Computed values

1. Ag4Zn5Ga2 (space group P2/m, monoclinic): DFT (r2SCAN) C46 3.6 GPa
2. a-SiSrON (28 at.% Si, 12.6 at.% Sr, 41 at.% O and 18.4 at.% N): DFT (r2SCAN) (remark: a learned potential made the glass) E_form -2.435 eV atom⁻¹